C6H11NSe5 (P1) | r2SCAN+D3(BJ) | G<sub>H</sub> 6.43 GPa | isotropic Young's modulus in the Voigt–Reuss–Hill (VRH) scheme 16.39 GPa | ν<sub>H</sub> 0.275
Ni<sub>2</sub>PtFe<sub>3</sub> (P3m1, No. 156) | SevenNet-l3i5 (machine-learned potential) | G<sub>H</sub> 61.98 GPa | isotropic Young's modulus in the Voigt–Reuss–Hill (VRH) scheme 168.8 GPa | c<sub>11</sub> 324.2 GPa | c<sub>12</sub> 204.2 GPa | c<sub>13</sub> 103.2 GPa | c<sub>33</sub> 367.7 GPa
AuHg₂GaTe₄ (I4̄) | DFT-r2SCAN | G<sub>H</sub> 16.55 GPa | isotropic Young's modulus in the Voigt–Reuss–Hill (VRH) scheme 44.35 GPa | c<sub>11</sub> 59.64 GPa | c<sub>12</sub> 39.17 GPa | c<sub>13</sub> 39.80 GPa | c<sub>33</sub> 58.24 GPa
ordered LiCdP<sub>0.5</sub>As<sub>0.5</sub> (R3m, No. 160) | DFT-PBEsol | G<sub>H</sub> 35.77 GPa | isotropic Young's modulus in the Voigt–Reuss–Hill (VRH) scheme 88.59 GPa | c<sub>11</sub> 105.8 GPa | c<sub>12</sub> 33.00 GPa | c<sub>13</sub> 30.14 GPa
Mo<sub>3</sub>S<sub>3</sub>Se<sub>2</sub>Te (Cm, No. 8) | MACE-MPA-0+D3(BJ) (machine-learned potential) | G<sub>H</sub> 31.22 GPa | isotropic Young's modulus in the Voigt–Reuss–Hill (VRH) scheme 78.62 GPa | ν<sub>H</sub> 0.259
Co3Cu (P4/mmm) | EAM (force field) | G<sub>H</sub> 61.15 GPa | isotropic Young's modulus in the Voigt–Reuss–Hill (VRH) scheme 162.5 GPa | c<sub>11</sub> 269.8 GPa | c<sub>12</sub> 70.70 GPa | c<sub>13</sub> 136.3 GPa | c<sub>33</sub> 198.1 GPa
Ca2HfVN4 (P2/m) | MACE-MPA-0 (machine-learned potential) | G<sub>H</sub> 121.2 GPa | isotropic Young's modulus in the Voigt–Reuss–Hill (VRH) scheme 294.3 GPa | ν<sub>H</sub> 0.214 | polycrystalline longitudinal elastic wave velocity v<sub>l</sub> 7.277 km s⁻¹ | shear sound speed (polycrystalline) 4.388 km s⁻¹ | elastic Debye temperature θ<sub>D</sub> 629.9 K
Ga<sub>2</sub>Ru<sub>2</sub>YC (P4/mmm, No. 123) | PET-OMat-S (machine-learned potential) | G<sub>H</sub> 90.90 GPa | isotropic Young's modulus in the Voigt–Reuss–Hill (VRH) scheme 228.4 GPa | c<sub>11</sub> 343.5 GPa | c<sub>12</sub> 101.1 GPa | c<sub>13</sub> 82.09 GPa | c<sub>33</sub> 223.3 GPa
La2Pd2AlInGa4 (Pmm2) | MACE-MPA-0 (machine-learned potential) | G<sub>H</sub> 31.11 GPa | isotropic Young's modulus in the Voigt–Reuss–Hill (VRH) scheme 81.63 GPa | ν<sub>H</sub> 0.312 | polycrystalline longitudinal elastic wave velocity v<sub>l</sub> 3.993 km s⁻¹ | shear sound speed (polycrystalline) 2.087 km s⁻¹ | elastic Debye temperature θ<sub>D</sub> 251.2 K
MgCd5Se2Te4 (P3m1) | DFT-PBEsol | G<sub>H</sub> 13.57 GPa | isotropic Young's modulus in the Voigt–Reuss–Hill (VRH) scheme 36.90 GPa | c<sub>11</sub> 62.98 GPa | c<sub>12</sub> 36.39 GPa | c<sub>13</sub> 30.65 GPa
Mg<sub>6</sub>SSe<sub>5</sub> (P31m, No. 157) | SevenNet-0 (machine-learned potential) | G<sub>H</sub> 17.61 GPa | isotropic Young's modulus in the Voigt–Reuss–Hill (VRH) scheme 46.94 GPa | c<sub>11</sub> 72.11 GPa | c<sub>12</sub> 37.92 GPa | c<sub>13</sub> 31.39 GPa | c<sub>33</sub> 75.10 GPa
CuPt<sub>3</sub>Pd<sub>3</sub>Co<sub>4</sub>Fe (Pm, No. 6) | MACE-MPA-0 (machine-learned potential) | G<sub>H</sub> 85.97 GPa | isotropic Young's modulus in the Voigt–Reuss–Hill (VRH) scheme 224.9 GPa | highest Γ-point phonon frequency of the simulation cell 227.5 cm^-1 | enthalpy of mixing ΔH<sub>mix</sub> from the Pmm2 end members FeCo<sub>4</sub>Pt<sub>6</sub>Cu and FeCo<sub>4</sub>Pd<sub>6</sub>Cu -10.87 meV per atom | ν<sub>H</sub> 0.308 | polycrystalline longitudinal elastic wave velocity v<sub>l</sub> 4.925 km s⁻¹